Simulation summary

ZrTi3Si2 in Fmm2 by DFT (LDA) (remark: doubtful: it includes the strain energy of another functional's geometry) → formation energy from the elements -0.71 eV atom⁻¹